[PET-MAD, harmonic, at constant volume, on a structure that the potential relaxed and DFT didn't] In₂WN₄ [Cmcm, #63]: harmonic heat capacity at 298 K by a learned potential = 131.6 J/(mol K)
[PET-OMat, harmonic, at constant volume, on a structure that the potential relaxed and DFT didn't] MnNi₂Bi [P3̄m1, #164]: harmonic heat capacity at 298 K by a learned potential = 94.8 J/(mol K)
[PET-MAD, harmonic, at constant volume, on a structure that the potential relaxed and DFT didn't] Sr4O3 [P4/nmm]: harmonic heat capacity at 298 K by a learned potential = 159.6 J/(mol K)
[a learned potential, harmonic, at constant volume, without any electrons' part, on a structure that the potential relaxed and DFT didn't] Mg₂₈CdZn₂SnO₃₂ [I4/mmm, #139]: harmonic heat capacity at 298 K by a learned potential = 1216 J/(mol K)
[a learned potential, harmonic, at constant volume, without any electrons' part, on a structure that the potential relaxed and DFT didn't] SrGeO₃ [P1̄, #2]: harmonic heat capacity at 298 K by a learned potential = 95.0 J/(mol K)
[PET-OMat, harmonic, at constant volume, on a structure that the potential relaxed and DFT didn't] InGaV₂O₆ [C2/m, #12]: harmonic heat capacity at 298 K by a learned potential = 191 J/(mol K)
[a learned potential, harmonic, at constant volume, on a structure that the potential relaxed and DFT didn't] K₃CuIn₄Se₈ [P2₁, #4]: harmonic heat capacity at 298 K by a learned potential = 384 J/(mol K)
[a learned potential, harmonic, at constant volume, without any electrons' part, on a structure that the potential relaxed and DFT didn't] La₄Ni₂ZrTiO₁₂ [P2₁/m, #11]: harmonic heat capacity at 298 K by a learned potential = 402 J/(mol K)
[PET-MAD, harmonic, at constant volume, on a structure that the potential relaxed and DFT didn't] Cu4HfO4 [Pcca]: harmonic heat capacity at 298 K by a learned potential = 183.6 J/(mol K)
[a learned potential, harmonic, at constant volume, without any electrons' part, on a structure that the potential relaxed and DFT didn't] Tb₂MgGeO₆ [P2₁/c, #14], element: Ge: harmonic heat capacity at 298 K by a learned potential = 189 J/(mol K)
[PET-MAD, harmonic, at constant volume, on a structure that the potential relaxed and DFT didn't] InGa3S6 [P-31m]: harmonic heat capacity at 298 K by a learned potential = 225 J/(mol K)
[PET-MAD, harmonic, at constant volume, on a structure that the potential relaxed and DFT didn't] Zr₂OSe₃ [R3̄m, #166], element: O: harmonic heat capacity at 298 K by a learned potential = 136.8 J/(mol K)
[a learned potential, harmonic, at constant volume, without any electrons' part, on a structure that the potential relaxed and DFT didn't] Ca₁₀Sb₄O₃ [I4/mmm, #139], element: Ca: harmonic heat capacity at 298 K by a learned potential = 391 J/(mol K)
[a learned potential, harmonic, at constant volume, without any electrons' part, on a structure that the potential relaxed and DFT didn't] La₃NdNi₂Ti₂O₁₂ [P1̄, #2]: harmonic heat capacity at 298 K by a learned potential = 396 J/(mol K)
[PET-MAD, harmonic, at constant volume, on a structure that the potential relaxed and DFT didn't] MoNi₂Si₂ [P2₁/c, #14]: harmonic heat capacity at 298 K by a learned potential = 109.0 J/(mol K)
[PET-MAD, harmonic, at constant volume, on a structure that the potential relaxed and DFT didn't] CoSc₂VN₄ [P2₁/c, #14]: harmonic heat capacity at 298 K by a learned potential = 148.0 J/(mol K)
[a learned potential, harmonic, at constant volume, without any electrons' part, on a structure that the potential relaxed and DFT didn't] Na₄SrFe₃P₄O₁₆ [Pm, #6]: harmonic heat capacity at 298 K by a learned potential = 493 J/(mol K)
[PET-MAD, harmonic, at constant volume, on a structure that the potential relaxed and DFT didn't] LaLu₂N₃ [R3̄m, #166]: harmonic heat capacity at 298 K by a learned potential = 126.0 J/(mol K)
[PET-OMat, harmonic, at constant volume, on a structure that the potential relaxed and DFT didn't] LaTiAs₂ [Pbcm, #57]: harmonic heat capacity at 298 K by a learned potential = 94.8 J/(mol K)
[a learned potential, harmonic, at constant volume, without any electrons' part, on a structure that the potential relaxed and DFT didn't] Ca₂V₂O₇ [C2/m, #12]: harmonic heat capacity at 298 K by a learned potential = 204 J/(mol K) [expt.: Ca2V2O7 (P-1): heat capacity 208.8 J/(mol K) (296.03 K)]
[a learned potential, harmonic, at constant volume, without any electrons' part, on a structure that the potential relaxed and DFT didn't] ScTi₂N₃ [P3̄m1, #164], element: Ti: harmonic heat capacity at 298 K by a learned potential = 106.8 J/(mol K)
[PET-MAD, harmonic, at constant volume, on a structure that the potential relaxed and DFT didn't] BiAlRuTe5 [Pmn21]: harmonic heat capacity at 298 K by a learned potential = 190.4 J/(mol K)
[PET-MAD, harmonic, at constant volume, on a structure that the potential relaxed and DFT didn't] Nb5N4 [Pm]: harmonic heat capacity at 298 K by a learned potential = 171.0 J/(mol K)
[PET-MAD, harmonic, at constant volume, on a structure that the potential relaxed and DFT didn't] Ta₄Si [P2/c, #13]: harmonic heat capacity at 298 K by a learned potential = 116.0 J/(mol K)
[a learned potential, harmonic, at constant volume, without any electrons' part, on a structure that the potential relaxed and DFT didn't] Sr₇SiN₆ [Pbcn, #60]: harmonic heat capacity at 298 K by a learned potential = 293 J/(mol K)
[PET-MAD, harmonic, at constant volume, on a structure that the potential relaxed and DFT didn't] ScRu3Au [P21/c]: harmonic heat capacity at 298 K by a learned potential = 117.5 J/(mol K)
[a learned potential, harmonic, at constant volume, without any electrons' part, on a structure that the potential relaxed and DFT didn't] nickeline (NiAs) [P63/mmc], element: Ni: harmonic heat capacity at 298 K by a learned potential = 46.8 J/(mol K)
[PET-MAD, harmonic, at constant volume, on a structure that the potential relaxed and DFT didn't] BaSrHf₂N₄ [P2₁/m, #11]: harmonic heat capacity at 298 K by a learned potential = 164.8 J/(mol K)
[a learned potential, harmonic, at constant volume, without any electrons' part, on a structure that the potential relaxed and DFT didn't] Pr3Pt8Ga3 [Immm]: harmonic heat capacity at 298 K by a learned potential = 339 J/(mol K)
[PET-OMat, harmonic, at constant volume, on a structure that the potential relaxed and DFT didn't] In₂IrO₅ [C2/m, #12]: harmonic heat capacity at 298 K by a learned potential = 155.2 J/(mol K)
[PET-MAD, harmonic, at constant volume, on a structure that the potential relaxed and DFT didn't] MgNiAl₅ [I4/mmm, #139]: harmonic heat capacity at 298 K by a learned potential = 157.5 J/(mol K)
[PET-MAD, harmonic, at constant volume, on a structure that the potential relaxed and DFT didn't] SrGaO [R-3m]: harmonic heat capacity at 298 K by a learned potential = 68.1 J/(mol K)